DFT results

[r2SCAN+rVV10] Br6 Cu1 Se2 [P-1, no. 2]: atomic volume = 29.2 Å^3/atom
[r2SCAN+U+rVV10] Al1 Cl8 Fe2 [C2/m, no. 12]: formation energy relative to the convex hull = 133 meV per atom, calculated density = 2.56 g cm⁻³
[r2SCAN+rVV10] amorphous Hf59Y31Ta10 oxide (remark: a learned potential made the glass): mass density (ρ) = 8.12 g cm⁻³
[r2SCAN meta-GGA] Hf1 O6 Si2 [C2/c, no. 15]: percentage change in lattice constant a for a volume change of 1% = 0.37, Δb/b (%) per 1% ΔV/V = 0.25, axial strain εc (%) at a volume strain of 1% = 0.34
[r2SCAN+rVV10] Ba1 Te2 Y1 [R3m, no. 160]: total DOS at the Fermi energy calculated with SOC = 0.67 per eV per atom
[r2SCAN meta-GGA] Ag2BrF2 [Immm]: enthalpy of formation = -0.98 eV/atom
[r2SCAN meta-GGA] Al1 C1 Hf3 N1 [P-3m1, no. 164]: interband contribution to ε2 at 3 eV = 14, interband contribution to ε2 at 5 eV = 7.1
[HSE06 hybrid DFT] inverse Heusler Fe2NiSi: computed single-spin-channel band gap = 1.10 eV